Calculated properties

We ran DFT-r2SCAN on amorphous Sn73Ge21Zr6 oxide (remark: a learned potential made the glass) and found that its static dielectric constant is 12.794.
We ran DFT-r2SCAN on glassy Al18.6Si18.6O57.7N5 (remark: a learned potential made the glass) and found that its static dielectric constant is 6.056.
We ran DFT-r2SCAN on glassy Ta19Si11.2O69.8 (remark: a learned potential made the glass) and found that its static dielectric constant is 11.593.
We ran DFT-r2SCAN on amorphous Zn35In27Sn24Al14 oxide (remark: a learned potential made the glass) and found that its static dielectric constant is 14.358.
When glassy Sn13.5In12.8Hf9.2O64.5 is calculated with DFT-r2SCAN (remark: a learned potential made the glass), the static dielectric constant is 17.142.
We ran DFT-r2SCAN on glassy Ti17Ta11.5Al3.5O68 (remark: a learned potential made the glass) and found that its static dielectric constant is 19.135.
When glassy Ta17.7La7.9Hf6O68.3 is calculated with DFT-r2SCAN (remark: a learned potential made the glass), the static dielectric constant is 19.037.
We ran DFT-r2SCAN on glassy In19.3Si10.6Ga8O62.1 (remark: a learned potential made the glass) and found that its static dielectric constant is 10.939.
We ran DFT-r2SCAN on amorphous Al59Si22La19 oxide (remark: a learned potential made the glass) and found that its static dielectric constant is 10.762.
We ran DFT-r2SCAN on glassy Hf15.8Si14.2Al9.5O33.3N27.2 (remark: a learned potential made the glass) and found that its static dielectric constant is 13.650.
We ran DFT-r2SCAN on glassy germanium-tellurium-selenium (37 at.% Ge, 38 at.% Te and 25 at.% Se) (remark: a learned potential made the glass) and found that its static dielectric constant is 16.109.